Simulation summary

## Al2PSb [Pmc21, #26]
PBEsol+D3(BJ) results
cell volume V (8 atoms): 190.2 Å³

## Hg2TeSe [P-4m2]
PBE+D4 results
unit cell volume: 130.6 Å³
number of formula units Z: 1

## AsBiK2Rb4 [P3m1, #156]
DFT (r2SCAN) results
volume of the unit cell: 366.3 Å³
number of atoms in the cell: 8

## SnGePb4 [P3m1]
LAK results
unit cell volume: 246.2 Å³
number of atoms in the cell: 6

## CdF6Rh [R-3, #148]
DFT (PBEsol) results
unit-cell volume (hexagonal axes, 24 atoms): 332.6 Å³

## InBr3 [C2/m]
r2SCAN+rVV10 results
cell volume V: 494.9 Å³
number of atoms in the cell: 16
volume per atom: 30.93 Å³

## BaK2O8S2 [R-3m, #166]
DFT (r2SCAN) results
cell volume V (hexagonal axes, Z = 3): 569.8 Å³

## CoGe4PdRu2 [Pm, #6]
DFT (PBEsol) results
cell volume (Z = 1): 114.8 Å³
volume per atom: 14.35 Å³